DFT results

Task: estimate the r2SCAN meta-GGA result for As3 Mg2 P1 Si2 (C2).
Answer: energy above hull 2 meV/atom, cohesive energy 3.54 eV/atom and density 3.29 g/cm³

Task: estimate the r2SCAN meta-GGA result for ordered Ga0.875Al0.125As (F-43m).
Answer: energy above hull 1 meV/atom, cohesive energy 3.38 eV/atom and density 5.08 g/cm³

Task: estimate the r2SCAN meta-GGA result for YF3 (yttrium fluoride) (P63cm).
Answer: energy above hull 29 meV/atom, cohesive energy 6.15 eV/atom and density 5.28 g/cm³
In experiments on YF3 (Pnma), the cohesive energy is 6.14 eV per atom (heats of formation) and the density is 5.069 g/cm³.

Q: What does r2SCAN meta-GGA give for Mg1 Si1 Sr1 (P63/mmc)?
A: The energy above hull is 74 meV/atom, the cohesive energy is 3.13 eV/atom and the density is 2.89 g/cm³.